1. Y3Ge4 (Cmcm): DFT-r2SCAN net moment 0.00 μB/formula unit